Simulation summary

[QSGW with the vertex] SbSBr [Pnma, no. 62], on the r2SCAN+rVV10 structure: calculated band gap = 2.77 eV; vs observed: optical gap 2.22 eV (optical absorption)
[r2SCAN+rVV10 shifted to the HSE06 gap] C8H8DyNO9 [P-1]: refractive index at long wavelengths = 1.71, electronic permittivity = 2.93, refractive index at 589 nm = 1.75, birefringence at long wavelengths = 0.297, birefringence at 589 nm = 0.346, Abbe number = 22
[r2SCAN meta-GGA] UNi2Al3 [P6/mmm, no. 191]: mean Bader charge (U) = 1.37 e, mean Bader charge (Ni) = -2.14 e, mean Bader charge (Al) = 0.97 e
[r2SCAN meta-GGA] Li2Ni6RhH9 [Immm]: formation energy = -0.13 eV/atom
[r2SCAN meta-GGA] L21 Co2TiAl: rms displacement along one axis at 0 K (Co) = 0.038 Å, rms displacement along one axis at 0 K (Ti) = 0.038 Å, rms displacement along one axis at 0 K (Al) = 0.046 Å
[r2SCAN meta-GGA] Rh9Ir2Pt [P4/mmm, no. 123]: formation energy = -0.02 eV/atom
[SOGGA] MgScTiCSn [Pmmm, no. 47], +2.25% uniaxial strain along [010], other dimensions held: density of states within about 0.2 eV of the Fermi level = 0.593 states/eV per atom, energy relative to the unstrained cell = 4.906 meV/atom, uniaxial stress, positive in tension = 4.209 GPa
[DFT-LDA] CaH2 [Fm-3m, no. 225], +1% biaxial strain in the (001) plane: calculated band gap = 0.00 eV
[HSE06 hybrid DFT] KScTeSe [R3m, no. 160]: calculated least direct gap = 2.37 eV, calculated band gap with spin-orbit coupling = 1.36 eV, calculated least direct gap with spin-orbit coupling = 2.09 eV
[r2SCAN meta-GGA] AgBiSn2S4 [P2/m, no. 10]: permittivity at 633 nm (ε1) = 13, permittivity at 633 nm (ε2) = 25
[PET-OMat-S+D3(BJ) (machine-learned potential)] Sn3S2Se4 [Cm, no. 8], +1.5% biaxial strain in the (001) plane: lowest optical phonon at the zone centre (negative if imaginary) = 56.67 cm⁻¹
[r2SCAN+rVV10] Ba2GeP2 [P21/c, no. 14], (0 1 0) surface, Ba termination above Ba and 2 P, from the bulk band edges: surface ionization energy = 2.55 eV
[DFT (PBEsol)] Ga5AlP6 [P31m, no. 157]: lowest optical phonon at the zone centre (negative if imaginary) = 77.04 cm⁻¹, mean lattice thermal conductivity at 300 K = 62.84 W/(m K), lattice thermal conductivity across the c axis at 300 K = 63.84 W/(m K), lattice thermal conductivity along the c axis at 300 K = 60.85 W/(m K), mean lattice thermal conductivity at 300 K with a single isotope of each element = 65.12 W/(m K)
[HSE06 hybrid DFT] Rb2Np(PO4)2 [P-3, no. 147]: calculated least direct gap = 4.03 eV
[CAM-B3LYP] Ag3TaTe4 [P-43m, no. 215]: calculated band gap = 4.46 eV
[r2SCAN+rVV10] Ba5Bi3O [I4/mcm, no. 140], (1 0 1) surface, a half layer of Ba termination above Bi, pattern: 1 of 2 that end so: tensile surface stress averaged over directions = 0.4 N/m
[r2SCAN meta-GGA] TaIr2 [C2/m, no. 12]: states at the Fermi level per eV per atom of its element (Ta 5d) = 0.47, states at the Fermi level per eV per atom of its element (Ir 5d) = 0.59
[DFT (PBEsol)] BaCaZnTe3 [Cmcm, no. 63]: lowest optical phonon at the zone centre (negative if imaginary) = 25.54 cm⁻¹, mean electronic relative permittivity = 7.658, long-wavelength refractive index (mean over directions) = 2.767
[r2SCAN meta-GGA] VIrP [Pnma, no. 62]: field gradient Vzz (V) = 2.58 ×10²¹ V/m², field gradient's asymmetry (V) = 0.73, quadrupole coupling size (V) = 3.25 MHz, highest NQR line (V) = 0.657 MHz, field gradient Vzz (P) = -1.33 ×10²¹ V/m², field gradient's asymmetry (P) = 0.46
[r2SCAN+rVV10] C5H4BrClCuN [P21/c, no. 14]: electrons per atom (filled shells, N 2p) = 3.2, band centre from the valence band top (filled shells, N 2p) = -5.92 eV, electrons per atom (filled shells, H 1s) = 0.6, band centre from the valence band top (filled shells, H 1s) = -7.35 eV, electrons per atom (filled shells, Cu 3d) = 9.8, band centre from the valence band top (filled shells, Cu 3d) = -1.11 eV
[r2SCAN meta-GGA] Mg2InVN4 [Pmn21, no. 31]: shear modulus = 62.8 GPa, Young's modulus = 164 GPa, Poisson ratio = 0.31, density = 4.38 g/cm³, hydrostatic bulk modulus = 143 GPa, universal anisotropy index = 0.02
[r2SCAN meta-GGA] Nb2BC [Cmcm]: formation energy = -0.73 eV/atom
[r2SCAN+SOC] SnGe6Si9 [Pm], neutral H interstitial, 32-atom cell, from the pure elements (remark: doubtful: it includes the strain energy of another functional's geometry): formation energy = 1.62 eV
[r2SCAN+U] BaHfSe3 [P63/mmc, no. 194]: formation energy = -1.86 eV/atom